compound & space group & method & result \\
\hline
nevskite (BiSe) & P$\bar{3}$m1 & r2SCAN+D3(BJ) & cell volume V (12 atoms) 359.6 Å³; volume per atom 29.97 Å³ \\
BaGaF & Cmcm & DFT (r2SCAN) & cell volume V (12 atoms) 309.2 Å³; volume per atom 25.77 Å³ \\
orthorhombic EuGaAlS$_{4}$ & Ama2 & DFT (r2SCAN) & cell volume V (Z = 4) 648.5 Å³ \\
rhombohedral PbMgSeTe & R3m & DFT (PBEsol) & cell volume V (hexagonal axes) 323.0 Å³; number of formula units Z 3 \\
β-NiMn & - & DFT (PBEsol) & cell volume V (2 atoms) 23.61 Å³ \\
orthorhombic LiScGeO$_{4}$ & Pnma & DFT (r2SCAN) & cell volume V (28 atoms) 316.7 Å³ \\
tetragonal Y$_{2}$FeRuSi$_{2}$ & P$\bar{4}$m2 & DFT (r2SCAN) & cell volume V 111.2 Å³; number of atoms in the cell 6 \\
Ag2PdSn & Pm & SevenNet-0 (machine-learned potential) & cell volume V 147.3 Å³; number of formula units Z 2; volume per atom 18.42 Å³ \\
rhombohedral In$_{2}$Ga$_{3}$PAs$_{4}$ & R3m & SevenNet-l3i5+D3(BJ) (machine-learned potential) & cell volume V (hexagonal axes, 30 atoms) 736.7 Å³; volume per atom 24.56 Å³ \\
rhombohedral Zn$_{2}$BiBr & R3m & r2SCAN+D4+SOC & cell volume V (hexagonal axes, 12 atoms) 363.6 Å³ \\
tetragonal CdBeBr$_{4}$ & P$\bar{4}$2c & hybrid DFT (HSE06) & cell volume V 382.4 Å³; number of atoms in the cell 12; volume per atom 31.87 Å³ \\
tetragonal NbZr$_{2}$O$_{6}$ & I4/mmm & DFT (PBE) & cell volume V 196.5 Å³; number of atoms in the cell 18; volume per atom 10.92 Å³ \\
orthorhombic Sr$_{3}$SnSe$_{2}$S$_{2}$ & Fmm2 & hybrid DFT (HSE06) & cell volume V 920.0 Å³; number of atoms in the cell 32 \\
monoclinic ZnNi$_{15}$Si$_{8}$O$_{32}$ & C2/m & r2SCAN+U & cell volume V 1048 Å³; number of formula units Z 2 \\
KCuO & F-43m & MACE-MPA-0 (machine-learned potential) & cell volume V 207.8 Å³; number of atoms in the cell 12 \\
trigonal AuGeSb & P3m1 & BEEF-vdW & cell volume V 69.80 Å³; number of atoms in the cell 3; volume per atom 23.27 Å³ \\